DFT results

CsGaO2 (Fd-3m)
functional: r2SCAN+rVV10
cell volume (32 atoms): 587.9 Å³

Au (Fm-3m)
functional: PET-MAD-S 1.6 (machine-learned potential)
volume of the conventional unit cell (4 atoms): 71.27 Å³
volume per atom: 17.82 Å³